PBEsol gives CaSr<sub>3</sub>S<sub>2</sub>O<sub>2</sub> (No. 123) a unit cell volume of 172.5 Å³ and a number of formula units Z of 1.

PBEsol predicts that MgSb<sub>2</sub>O<sub>6</sub> (No. 12) has a unit cell volume of 222.7 Å³ and a number of formula units Z of 2.